Computed values

r²SCAN gives Ni₂Rh (No. 63) a 450 nm reflectance of 70 %, a 550 nm reflectance of 70 %, a 633 nm reflectance of 70 % and a 650 nm reflectance of 70 %.
PBEsol+DMFT predicts that Mn₆GaGe (No. 123) ((100) biaxial strain, ε = +2%) has a largest persistent d-electron local moment in the paramagnet of 2.987 μB and a maximum instantaneous local moment of a d shell of 3.301 μB.
r²SCAN predicts that the (100) surface of Ti₃TaN₄ (No. 221) has an E_ads(F) from r2SCAN of -2.17 eV.
r2SCAN+rVV10 gives a Cu (001) coating on litharge-structured SnO (001) a metal–substrate distance of 2.18 Å.